Simulation summary

| compound | symmetry | case | method | remark | result |
|---|---|---|---|---|---|
| LiCSO₃F₃ | P2₁/c | - | r2SCAN+rVV10 | - | m_e*[001] 0.86 m₀; electron effective mass along b 1.1 m₀; m_e* (⊥ bc) 3.9 m₀ |
| MgCdZn₂TeSe₃ | Cm | - | MGGAC | - | electron effective mass 0.19 m₀ |
| TlAg₂ICl₂ | P2₁/m | - | r2SCAN+rVV10 | - | EFG tensor eigenvalue V_zz for Tl -5.98 ×10²¹ V/m²; EFG asymmetry (Tl) 0.71; EFG tensor eigenvalue V_zz for Ag 2.87 ×10²¹ V/m²; EFG asymmetry (Ag) 0.51; EFG tensor eigenvalue V_zz for I 29.6 ×10²¹ V/m²; EFG asymmetry (I) 0.22 |
| In₄AlGaN₆ | Pm | - | HISS | - | average volume per atom 13.5 Å³ per atom |
| Rb₃Sc₂HfTe₆ | C2/m | - | r2SCAN+rVV10 | - | average volume per atom 33.0 Å³ per atom |
| Ca2SnO2Se2 | C2/m | - | r2SCAN shifted to the HSE06 gap | - | computed offset of the absorption onset above the band gap 0.76 eV; energy at which direct absorption first reaches 10 per micrometre 3.54 eV; α at 589 nm (direct transitions only) 0.00 per μm; ideal solar cell efficiency for a 0.5 μm thick absorber with direct absorption only 4.3 % |
| K₂(OH)Br | P2₁/m | - | DFT (r2SCAN) | - | electron effective mass 0.44 m₀ |
| Sc₄Ni₂In₃Si | P2/m | - | DFT (r2SCAN) | the magnetic order is undecided | net magnetization 0.02 μB per atom |
| Y₃CuSiS₇ | P6₃ | - | DFT (r2SCAN) | - | n (E ⊥ c) 2.635; refractive index for light polarized along the c axis 2.575 |
| KNaBe2F6 | C2/c | - | DFT (r2SCAN) | - | 3p orbital population per K atom (occupied states) 6.0; VBM-referenced center of mass of the occupied K 3p partial DOS -9.10 eV; 2p orbital population per F atom (occupied states) 5.7; VBM-referenced center of mass of the occupied F 2p partial DOS -1.50 eV |
| LaBi₅O₉ | Cm | holes in the valence band | HSE06 with spin–orbit coupling | - | absolute Seebeck coefficient S(T = 600 K) at doping level N = 1e+18 cm⁻³ 721 μV K⁻¹; absolute Seebeck coefficient S(T = 600 K) at doping level N = 1e+19 cm⁻³ 522 μV K⁻¹; absolute Seebeck coefficient S(T = 600 K) at doping level N = 1e+20 cm⁻³ 322 μV K⁻¹; absolute Seebeck coefficient S(T = 600 K) at doping level N = 1e+21 cm⁻³ 108 μV K⁻¹ |
| LiGdSe₂ | R-3m | - | DFT (r2SCAN) | - | absolute value of the nuclear quadrupole coupling constant of gadolinium 46.2 MHz; maximum gadolinium nuclear quadrupole resonance (NQR) frequency 23.1 MHz; EFG tensor eigenvalue V_zz for Se -0.43 ×10²¹ V/m²; EFG asymmetry (Se) 0.03 |
| CrB-type ScSi | Cmcm | Na replacing Sc, 1 in every 14 substituted | hybrid DFT (HSE06) | - | density of electronic states g(E) within roughly 0.4 eV on either side of the Fermi level 0.378 states/eV per atom |
| ZrCoRu₂B | P4/mmm | - | DFT (r2SCAN) | - | ⟨ε_2^inter⟩ (800–2500 nm) 21 |
| elpasolite Cs₂NaErCl₆ | - | V_Er | r2SCAN+rVV10 with HSE06 band edges | further charges may be stable | ZPL energy for electron capture by the -2 charge state 3.19 eV; reorganisation energy λ for electron capture by a centre of charge -2 1.73 eV; ⟨ħω⟩ (e⁻ capture, initial q = -2) 26 meV; lower bound on the Huang–Rhys factor S for electron capture in charge state -2 66.2; classical barrier height E_b for radiationless electron capture at defect charge -2 0.31 eV; vertical emission energy for radiative electron capture by the -2 state 1.45 eV |
| PmCuOSe | P4/nmm | - | DFT (r2SCAN) | 4f moments left out | net magnetization 0.00 μB per atom |
| Zr₃FeRu₂ | P4/mmm | - | DFT (r2SCAN) | - | bulk modulus 170 GPa |
| rock-salt GaTe | Fm-3m | -1% uniaxial strain along [111] | HISS+SOC | - | softest optical mode frequency at q = 0 (negative if unstable) 57.82 cm-1 |
| MgSc₃Ru₆Ni₂ | R3m | - | DFT (PBEsol) | - | formation energy per atom -0.29 eV atom⁻¹ |
| Ba₃CaSn₂ | Ibam | (110)-oriented surface, outermost layer Sn, subsurface Ba, from the bulk band edges | hybrid DFT (HSE06) | - | conduction band minimum below the vacuum level 2.42 eV |
| Cu₂HgSnTe₂S₂ | C2 | electrons as charge carriers | HSE06 with spin–orbit coupling | - | absolute Seebeck coefficient S(T = 300 K) at doping level N = 1e+18 cm⁻³ -189 μV K⁻¹; absolute Seebeck coefficient S(T = 300 K) at doping level N = 1e+19 cm⁻³ -68 μV K⁻¹; absolute Seebeck coefficient S(T = 300 K) at doping level N = 1e+20 cm⁻³ -52 μV K⁻¹ |
| YCo₂Ge₂ | I4/mmm | - | DFT (PBEsol) | - | average volume per atom 15.2 Å³ per atom |
| Zr₄Fe | I4/m | - | DFT (r2SCAN) | - | elastic stiffness C11 134 GPa; elastic stiffness C12 80.5 GPa; elastic stiffness C13 65.7 GPa; elastic stiffness C33 170 GPa; elastic stiffness C44 28.4 GPa; elastic stiffness C66 38.5 GPa |
| F-43m InP(100) grown on I-42d CdGeAs₂(100), lattice match 3 | - | - | r2SCAN+rVV10 | not checked against measurements | VBO (InP − CdGeAs₂) -0.43 eV; CBO (InP − CdGeAs₂) 0.50 eV |
| LaCoAl₆ | P4/mmm | on the lattice of LaCoGa6 | PET-OMat-S (machine-learned potential) | - | G_H 53.81 GPa; Young's modulus (Voigt–Reuss–Hill average) 133.4 GPa; C11 151.9 GPa; C12 44.74 GPa; C13 56.52 GPa; C33 150.6 GPa |
| VIrPt₂ | P4/mmm | - | r2SCAN with spin–orbit coupling | - | orbital moment per V atom (M ∥ a) 0.021 μB |
| Nb₂Cr₃B₄ | P2₁/c | - | DFT (r2SCAN) | - | ⟨ε_2^inter⟩ (800–2500 nm) 49 |
| AgSc(CO₃)₂ | C2/c | - | DFT (r2SCAN) | - | EFG tensor eigenvalue V_zz for C 2.79 ×10²¹ V/m²; EFG asymmetry (C) 0.17 |
| CsAtO₃ | R3m | - | r2SCAN shifted to the HSE06 gap with spin–orbit coupling | - | computed offset of the absorption onset above the band gap 0.00 eV; energy at which direct absorption first reaches 10 per micrometre 3.28 eV; α at 589 nm (direct transitions only) 0.00 per μm; ideal solar cell efficiency for a 0.5 μm thick absorber with direct absorption only 15.1 % |
| CaNbN₂ | R-3m | - | DFT (r2SCAN) | - | modulus of rigidity (G) 147 GPa; Young's modulus of elasticity 357 GPa; Poisson ratio (ν) 0.21; mass density 5.53 g/cm3; bulk modulus (K) 206 GPa; universal anisotropy index A^U 0.09 |
| NaCl-type CaSe | - | V_Se, in the growth that favours it most | r2SCAN+rVV10 with HSE06 band edges | further charges may be stable | ΔE_f(q = +2) with the Fermi energy at the VBM -2.97 eV; ΔE_f(q = +1) with the Fermi energy at the VBM -1.78 eV; ΔE_f(q = 0) with the Fermi energy at the VBM 0.54 eV |
| Co₂GaGe₂ | P-3m1 | (0001)-oriented surface, 18.9 Å film | hybrid DFT (HSE06) | doubtful: it includes the strain energy of another functional's geometry | E_surf 1.32 J/m^2 |